Calculated properties

formula & symmetry & system & method & remark & result \\
\hline
sodium zinc tin arsenide (Na$_2$Zn$_7$Sn$_2$As$_8$) & P-4m2, #115 & - & a learned potential, harmonic, on a structure that the potential relaxed and DFT didn't & - & upper-to-lower edge frequency ratio of the lowest phonon band gap (machine-learning potential, 1 if no gap) 1; ZPE (MLIP) 27.9 meV per atom; vibrational contribution to the entropy at T = 298 K (ML potential) 697 J/(mol K) \\
infinite-layer LaNiO$_2$ & - & -2% equibiaxial strain in (100) & PBEsol+DMFT & doubtful: the differences between the cells may be largely numerical noise or rounding & electronic specific heat coefficient C$_{el}$/T 24.992 mJ/(mol K²) \\